Calculated properties

triclinic C13H11ClN2O2 (space group P-1) by r²SCAN+rVV10 -> volume of the unit cell 582.3 Å³, number of atoms in the cell 58
orthorhombic Al3P2N (space group Cmc2_1) by PET-OMAD-S (machine-learned potential) -> volume of the unit cell (24 atoms) 391.4 Å³
rhombohedral Ti2TaNbCo8 (space group R3m) by DFT-PBE -> volume of the unit cell (hexagonal axes) 446.1 Å³, number of formula units Z 3
cubic Sr2GeReO6 (space group Fm-3m) by DFT-r2SCAN -> volume of the unit cell (Z = 4) 474.4 Å³, volume per atom 11.86 Å³
ZrSi3O8 (space group P2/m) by DFT-PBEsol -> volume of the unit cell 108.3 Å³, number of atoms in the cell 12
rhombohedral Y4RuIr2 (space group R-3m) by DFT-PBEsol -> volume of the unit cell (hexagonal axes) 455.5 Å³, number of formula units Z 3, volume per atom 21.69 Å³
monoclinic In5NP2As2 (space group Cm) by SevenNet-l3i5 (machine-learned potential) -> volume of the unit cell 497.5 Å³, number of formula units Z 2, volume per atom 24.87 Å³
monoclinic LiAlAs2O7 (space group C2) by DFT-r2SCAN -> volume of the unit cell (Z = 2) 237.6 Å³
NbRhSn half-Heusler by MS2 -> volume of the unit cell 231.4 Å³, number of formula units Z 4
rhombohedral BaS2O6 (space group R3) by SevenNet-0+D3(BJ) (machine-learned potential) -> volume of the unit cell (hexagonal axes) 512.5 Å³, number of formula units Z 3
orthorhombic CsAlBrF2 (space group Imm2) by PET-MAD-S 1.6 (machine-learned potential) -> volume of the unit cell 564.8 Å³, number of atoms in the cell 20
rhombohedral Ba2PbB6O12 (space group R-3) by r²SCAN+rVV10 -> volume of the unit cell (hexagonal axes, Z = 3) 820.9 Å³, volume per atom 13.03 Å³
orthorhombic Hf2BeSi (space group Pmn2_1) by DFT-r2SCAN -> volume of the unit cell 129.8 Å³, number of formula units Z 2
rhombohedral Mg2Ti2CO3 (space group R-3m) by DFT-r2SCAN -> volume of the unit cell (hexagonal axes) 232.1 Å³, number of formula units Z 3
monoclinic Mn2NiCu2Al (space group C2/m) by DFT-r2SCAN -> volume of the unit cell 156.2 Å³, number of formula units Z 2, volume per atom 13.02 Å³
triclinic PbHfF7 (space group P1) by DFT-r2SCAN -> volume of the unit cell (Z = 2) 279.4 Å³
tetragonal Sr2Ag2In (space group P4/mbm) by PET-MAD-S 1.6 (machine-learned potential) -> volume of the unit cell 289.5 Å³, number of atoms in the cell 10
rhombohedral Fe6SeO12 (space group R-3) by DFT-r2SCAN -> volume of the unit cell (hexagonal axes) 563.7 Å³, number of formula units Z 3
tetragonal PtNi4Al5 (space group P4/m) by DFT-r2SCAN -> volume of the unit cell 122.7 Å³, number of formula units Z 1
scheelite-type AgTcO4 by DFT-r2SCAN -> volume of the unit cell (24 atoms) 324.7 Å³
tetragonal Ti7Ru (space group I4/mmm) by DFT-r2SCAN -> volume of the unit cell (16 atoms) 261.7 Å³
trigonal Ag4In3Sn2Sb (space group P3m1) by SevenNet-l3i5 (machine-learned potential) -> volume of the unit cell (Z = 1) 249.8 Å³
Tl2CeAg2Se4 (space group C2/m) by r²SCAN+rVV10 -> volume of the unit cell 474.1 Å³, number of formula units Z 2
monoclinic PtPdNi2Si4 (space group Pm) by DFT-PBEsol -> volume of the unit cell 106.6 Å³, number of formula units Z 1